Computed values

| compound | symmetry | case | functional | remark | result | observed |
|---|---|---|---|---|---|---|
| a-InSnOx (In:Sn = 63:37) | - | - | r2SCAN+rVV10 | a learned potential made the glass | dens. 6.773 g/cm^3; Young's modulus (Y) 119.102 GPa; average cation coordination number 5.711; mean bond length ⟨d⟩ 2.123 angstrom; E_form -1.778 eV per atom | - |
| hexagonal ditungsten trinitride | - | - | r2SCAN+rVV10 | - | crystallographic density Dx 12.2 g/cm^3 | - |
| a-Te0.77As0.13Ge0.1 | - | - | r2SCAN+rVV10 | a learned potential made the glass | mass density ρm 5.49 g/cm^3 | - |
| Ru2TiSb | #139 | - | r2SCAN-L | - | crystallographic density Dx 9.90 g/cm^3; Fermi-level density of states 0.43 per eV per atom | - |
| Ga7P4Sb3 | #160 | - | r²SCAN | - | crystallographic density Dx 4.872 g/cm^3; mean nearest-neighbour distance 2.421 angstrom; unit-cell parameter a 4.062 angstrom; unit-cell edge length c 69.91 angstrom; mean distance between the antimony site and the 4 closest atoms 2.581 angstrom | - |
| Sc2PdAl | #225 | - | r²SCAN | - | crystallographic density Dx 4.92 g/cm^3; energy relative to competing phases 69 meV/atom; E_coh 4.58 eV per atom; Fermi-level density of states 0.57 per eV per atom | - |
| Ni7SnAs2 | #139 | - | r²SCAN | - | crystallographic density Dx 8.71 g/cm^3 | - |
| Sc2Ta2W3Re2 | #164 | - | r2SCAN+rVV10 | - | crystallographic density Dx 14.35 g/cm^3; energy relative to competing phases 156 meV/atom; E_coh 7.44 eV per atom; Fermi-level density of states 0.57 per eV per atom | - |
| KFeAlH6 | #149 | - | r²SCAN | - | crystallographic density Dx 2.28 g/cm^3; energy relative to competing phases -41 meV/atom; E_coh 2.79 eV per atom | - |
| TaNi2Pd | #59 | - | r²SCAN | - | crystallographic density Dx 12.81 g/cm^3; energy relative to competing phases 31 meV/atom; E_coh 5.70 eV per atom; Fermi-level density of states 0.34 per eV per atom | - |
| Ag2CdGeO4 | #31 | - | r²SCAN | - | crystallographic density Dx 6.49 g/cm^3; energy relative to competing phases 47 meV/atom; E_coh 3.80 eV per atom | - |
| CaCoC | #14 | - | r²SCAN | - | crystallographic density Dx 4.29 g/cm^3; energy relative to competing phases 34 meV/atom; E_coh 4.93 eV per atom; Fermi-level density of states 0.14 per eV per atom | - |
| In (indium) | #194 | - | r²SCAN | - | crystallographic density Dx 7.25 g/cm^3; energy relative to competing phases 4 meV/atom; E_coh 2.39 eV per atom; Fermi-level density of states 0.39 per eV per atom | In (A6, I4/mmm): density = 7.31 g/cm³ (298 K); In (I4/mmm): cohesive energy = 2.52 eV per atom (0 K) |
| TlMgPO4·6H2O | Pmn21 | - | r2SCAN+rVV10 | - | crystallographic density Dx 3.12 g/cm^3 | - |
| ordered Hg0.25Zn0.75S | #31 | - | r²SCAN | - | crystallographic density Dx 5.19 g/cm^3; energy relative to competing phases 16 meV/atom; E_coh 2.87 eV per atom | - |
| Sc2CoGa8 | #123 | - | r²SCAN | - | crystallographic density Dx 6.59 g/cm^3; energy relative to competing phases -3 meV/atom; E_coh 3.69 eV per atom; Fermi-level density of states 0.33 per eV per atom | - |
| Ca7NiIr2O12 | #155 | - | r2SCAN+U | - | crystallographic density Dx 5.57 g/cm^3 | - |
| amorphous Fe63B19Si18 | - | - | r²SCAN | a learned potential made the glass | dens. 6.668 g/cm^3; mean number of nearest neighbours 11.775; mean bond length ⟨d⟩ 2.457 angstrom; E_form -0.056 eV per atom | - |
| YSbOS2 | P4/nmm | - | r2SCAN+D3(BJ) | - | crystallographic density Dx 4.779 g/cm^3; mean nearest-neighbour distance 2.399 angstrom; unit-cell parameter a 3.844 angstrom; unit-cell edge length c 13.68 angstrom; mean distance between the yttrium site and the 4 closest atoms 2.232 angstrom | - |
| ZnAlPSe | #31 | - | r2SCAN+rVV10 | - | crystallographic density Dx 3.94 g/cm^3; energy relative to competing phases 5 meV/atom; E_coh 3.69 eV per atom | - |
| Zr2PbC MAX phase | - | - | r²SCAN | - | crystallographic density Dx 8.93 g/cm^3; energy relative to competing phases -37 meV/atom; E_coh 6.25 eV per atom; Fermi-level density of states 0.41 per eV per atom | density = 9.2 g/cm³ (M2AX (211 MAX phase), theoretical density from lattice parameters) |
| Cu3MnRh4O9 | #187 | - | r2SCAN+U | - | crystallographic density Dx 6.79 g/cm^3; energy relative to competing phases 35 meV/atom | - |
| GeS2F12 | #58 | - | r2SCAN+rVV10 | - | crystallographic density Dx 2.91 g/cm^3; energy relative to competing phases -26 meV/atom; E_coh 3.45 eV per atom | - |
| ordered Mn2Ga0.5Al2.5 | #12 | - | r²SCAN | - | crystallographic density Dx 4.66 g/cm^3; energy relative to competing phases 67 meV/atom; E_coh 3.58 eV per atom; Fermi-level density of states 0.42 per eV per atom | - |
| Ca8In3 | P-1 | - | r²SCAN | - | crystallographic density Dx 3.01 g/cm^3 | - |
| La6TaO12 | #148 | - | r²SCAN | - | crystallographic density Dx 6.56 g/cm^3 | - |
| PtWSe3 | #143 | - | r2SCAN+rVV10 | - | crystallographic density Dx 9.72 g/cm^3; energy relative to competing phases 52 meV/atom; E_coh 4.99 eV per atom; Fermi-level density of states 0.23 per eV per atom | - |
| Li4MoO5 | #2 | - | r2SCAN+U | - | crystallographic density Dx 3.85 g/cm^3; energy relative to competing phases 11 meV/atom | - |
| LiBa2YH4O2 | #139 | - | r²SCAN | - | crystallographic density Dx 4.54 g/cm^3; energy relative to competing phases 182 meV/atom; E_coh 3.96 eV per atom | - |
| CaCuAsF | P4/nmm | - | r²SCAN | - | crystallographic density Dx 5.021 g/cm^3; mean nearest-neighbour distance 2.383 angstrom; unit-cell parameter a 3.797 angstrom; unit-cell edge length c 9.065 angstrom; mean distance between the calcium site and the 4 closest atoms 2.319 angstrom | - |
| LaTa3W2MoS12 | #11 | - | r2SCAN+rVV10 | - | crystallographic density Dx 6.34 g/cm^3; E_coh 5.93 eV per atom | - |
| monoclinic Nb6C5 | C2/m | no spin | r²SCAN | - | crystallographic density Dx 7.63 g/cm^3; E_coh 7.67 eV per atom; Fermi-level density of states 0.359 per eV per atom | - |